DFT results

## La2YScS6 [No. 14], T/K = 300
r2SCAN results
median heat-carrier MFP: 27 nm
thermal-conductivity-weighted median phonon group velocity: 2.2 km/s
median lifetime of heat-carrying phonons: 10 ps